{"formula": "MoTcP2", "sg": "P-6m2", "xc": "r2SCAN, harmonic", "band-edge frequency ratio f_upper/f_lower of the first phononic bandgap calculated with r2SCAN (1 if no gap exists)": 1.11, "zero-point energy (ZPE) calculated with r2SCAN [meV/atom]": 52.6, "vibrational entropy S_vib at 298 K (r2SCAN) [J/(mol K)]": 85.2}
{"formula": "Y5AuTe4", "sg": "I4/m", "case": "element: Au", "xc": "r2SCAN+rVV10, harmonic", "band-edge frequency ratio f_upper/f_lower of the first phononic bandgap calculated with r2SCAN (1 if no gap exists)": 1, "zero-point energy (ZPE) calculated with r2SCAN [meV/atom]": 21.8, "vibrational entropy S_vib at 298 K (r2SCAN) [J/(mol K)]": 414, "Au phonon band center from r2SCAN [cm⁻¹]": 88, "⟨F⟩_Au (r²SCAN) [N/m]": 106, "RMS displacement of Au along one axis at 0 K (r2SCAN) [Å]": 0.034}
{"formula": "LuZn11", "sg": "Pm-3m", "xc": "r2SCAN, harmonic", "band-edge frequency ratio f_upper/f_lower of the first phononic bandgap calculated with r2SCAN (1 if no gap exists)": 1, "zero-point energy (ZPE) calculated with r2SCAN [meV/atom]": 25.7, "vibrational entropy S_vib at 298 K (r2SCAN) [J/(mol K)]": 452}
{"formula": "HoGa₂", "sg": "No. 191", "xc": "r2SCAN, harmonic", "band-edge frequency ratio f_upper/f_lower of the first phononic bandgap calculated with r2SCAN (1 if no gap exists)": 1, "zero-point energy (ZPE) calculated with r2SCAN [meV/atom]": 25.6, "vibrational entropy S_vib at 298 K (r2SCAN) [J/(mol K)]": 117.9}